We ran r²SCAN+rVV10 on C$_4$H$_6$Cl$_2$N$_2$OV (P$\bar{1}$, no. 2) and found that its nearest neighbours (C–H) is 1.09 Å, its nearest neighbours (C–N) is 1.15 Å, its nearest neighbours (V–O) is 1.58 Å and its nearest neighbours (V–Cl) is 2.34 Å.
When CuZnPdF$_6$ (C2/c, no. 15) is calculated with r²SCAN+U, the nearest neighbours (Cu–F) is 1.94 Å, the nearest neighbours (Zn–F) is 1.97 Å and the nearest neighbours (Pd–F) is 2.15 Å.
We ran r2SCAN on Sr4Ca5Mg2 (P2/m) and found that its nearest neighbours (Mg–Mg) is 3.47 Å, its nearest neighbours (Sr–Mg) is 3.61 Å, its nearest neighbours (Ca–Mg) is 3.62 Å and its nearest neighbours (Ca–Ca) is 3.72 Å.
We ran r2SCAN on IrAl$_6$Si$_2$ (P$\bar{6}$2m, no. 189) and found that its nearest neighbours (Al–Si) is 2.51 Å and its nearest neighbours (Ir–Al) is 2.53 Å.
We ran r²SCAN+rVV10 on FrCuCl$_2$ (Cmcm, no. 63) and found that its nearest neighbours (Cu–Cl) is 2.25 Å and its nearest neighbours (Fr–Cl) is 3.54 Å.
We ran r²SCAN+rVV10 on C$_{15}$H$_{11}$NO$_3$ (P$\bar{1}$, no. 2) and found that its nearest neighbours (H–O) is 1.02 Å, its nearest neighbours (C–H) is 1.08 Å, its nearest neighbours (C–O) is 1.22 Å, its nearest neighbours (C–C) is 1.38 Å and its nearest neighbours (C–N) is 1.39 Å.
We ran r2SCAN on La$_3$Y (P$\bar{6}$m2, no. 187) and found that its nearest neighbours (La–Y) is 3.68 Å and its nearest neighbours (La–La) is 3.73 Å.
When Ti$_3$Rh$_4$Sn (Pmma, no. 51) is calculated with r2SCAN, the nearest neighbours (Ti–Rh) is 2.60 Å and the nearest neighbours (Rh–Sn) is 2.73 Å.
We ran r²SCAN+U on KMo$_3$O$_6$(PO$_4$)$_2$ (P2$_1$/m, no. 11) and found that its nearest neighbours (P–O) is 1.52 Å, its nearest neighbours (Mo–O) is 1.67 Å and its nearest neighbours (K–O) is 2.71 Å.
We ran r2SCAN on Sc$_4$IrGa$_3$ (Pmm2, no. 25) and found that its nearest neighbours (Ga–Ga) is 2.63 Å, its nearest neighbours (Ir–Ga) is 2.68 Å, its nearest neighbours (Sc–Ir) is 2.68 Å and its nearest neighbours (Sc–Ga) is 2.78 Å.
When CsKCo2Br8 (P-1) is calculated with r²SCAN+U+rVV10, the nearest neighbours (Co–Br) is 2.31 Å, the nearest neighbours (K–Br) is 3.25 Å and the nearest neighbours (Cs–Br) is 3.69 Å.
When LaAg$_3$Si$_2$ (C2/m, no. 12) is calculated with r2SCAN, the nearest neighbours (Si–Si) is 2.30 Å, the nearest neighbours (Ag–Si) is 2.56 Å and the nearest neighbours (La–Si) is 3.18 Å.
When La$_2$BiRhO$_6$ (P2$_1$/c, no. 14) is calculated with r2SCAN, the nearest neighbours (Rh–O) is 2.07 Å, the nearest neighbours (Bi–O) is 2.31 Å and the nearest neighbours (La–O) is 2.39 Å.
We ran r²SCAN+rVV10 on RaCaMgBi$_2$ (Cmc2$_1$, no. 36) and found that its nearest neighbours (Mg–Bi) is 2.90 Å, its nearest neighbours (Ca–Bi) is 3.25 Å and its nearest neighbours (Ra–Bi) is 3.66 Å.
When UHO (F$\bar{4}$3m, no. 216) is calculated with r2SCAN, the nearest neighbours (U–H) is 2.37 Å and the nearest neighbours (U–O) is 2.37 Å.
When MgCo$_4$O$_8$ (C2/m, no. 12) is calculated with r²SCAN+U, the nearest neighbours (Co–O) is 1.87 Å and the nearest neighbours (Mg–O) is 2.07 Å.